Simulation summary

hexagonal Ga3N2As in P6_3mc | PBEsol | unit-cell volume (Z = 2) 175.7 Å³